First-principles data

## copper chloride CuCl in P-3m1, #164, temperature: 600, doping: 21
scattering in proportion to the density of states in r2SCAN with spin-orbit coupling results
p-type Seebeck coefficient S (p = 10²¹ cm⁻³, T = 600 K, τ⁻¹ ∝ DOS): 249 μV K⁻¹